TbCr4Al8 [I4/mmm]
functional: r²SCAN
MFA critical temperature neglecting the 4f magnetic moments: 2800 K
Weiss temperature neglecting the 4f magnetic moments: -1570 K
magnon bandwidth W: 596 meV
maximum magnon velocity: 140 km/s